Calculated properties

[r²SCAN+rVV10] Y2Ni2Te in P-6m2, no. 187: volume of the conventional unit cell (5 atoms) = 109.7 Å³, volume per atom = 21.94 Å³
[DFT-PBEsol] scheelite-type SrMoO4: volume of the conventional unit cell (24 atoms) = 344.5 Å³
[SCC-DFTB (tight binding)] Ag in C2/m, no. 12: volume of the conventional unit cell = 38.52 Å³, number of atoms in the cell = 2, volume per atom = 19.26 Å³
[PET-OMAD-S (machine-learned potential)] Na3AsSe4 in P-42_1c, no. 114: volume of the conventional unit cell = 389.0 Å³, number of atoms in the cell = 16, volume per atom = 24.31 Å³
[PBE+D3(BJ)] Al2B4N5P in P-3m1: volume of the conventional unit cell = 134.3 Å³, number of formula units Z = 1, volume per atom = 11.19 Å³
[DFT (r2SCAN)] ZnInGaSe4 in I-4: volume of the conventional unit cell (14 atoms) = 360.2 Å³
[DFT-PBEsol] TaN in P6_3/mmc, no. 194: volume of the conventional unit cell (Z = 2) = 42.33 Å³
[r²SCAN+D3(BJ)-ATM] GaAl2AsSb2 in I-4m2, no. 119: volume of the conventional unit cell (12 atoms) = 319.6 Å³
[PBE+D3(BJ)] Sn4ZrSe10 in P-3m1, no. 164: volume of the conventional unit cell (Z = 1) = 378.8 Å³, volume per atom = 25.25 Å³
[DFT-PBEsol] In3ClBr2 in P-6m2, no. 187: volume of the conventional unit cell = 195.2 Å³, number of formula units Z = 1, volume per atom = 32.53 Å³
[GFN1-xTB (tight binding)] Sn2Si4CGe5 in P1, no. 1: volume of the conventional unit cell = 264.1 Å³, number of formula units Z = 1
[r²SCAN+rVV10] CdZnCl4 in P2/m, no. 10: volume of the conventional unit cell = 295.4 Å³, number of formula units Z = 2
[HSE06+D3] Sb2S3 in Fd-3m, no. 227: volume of the conventional unit cell (Z = 16) = 2385 Å³
[DFT (r2SCAN)] Heusler MgNi2In: volume of the conventional unit cell (Z = 4) = 229.0 Å³, volume per atom = 14.31 Å³
[r²SCAN+U] KFeO2 in Pna2_1, no. 33: volume of the conventional unit cell (Z = 12) = 789.6 Å³
[DFT (r2SCAN)] CuAs2 in Pa-3, no. 205: volume of the conventional unit cell = 208.2 Å³, number of formula units Z = 4